DFT results

compound, symmetry, system, functional, remark, result
Ni2TiSn, No. 194, -, r²SCAN, -, states at the Fermi level per eV per atom of its element (Ni 3d) 0.70; states at the Fermi level per eV per atom of its element (Ti 3d) 1.28; states at the Fermi level per eV per atom of its element (Sn 5s) 0.011; states at the Fermi level per eV per atom of its element (Sn 5p) 0.36
Ba2LaRuO6, No. 2, at 4 GPa, PET-OMat-S (machine-learned potential), not the ground state; without LO-TO splitting, highest zone-center phonon 734 cm-1